PBEsol+SOC predicts that ZrB₁₂ (zirconium dodecaboride) [Fm-3m, no. 225] has a conventional cell volume of 399.4 Å³, a number of atoms in the cell of 52 and a volume per atom of 7.681 Å³.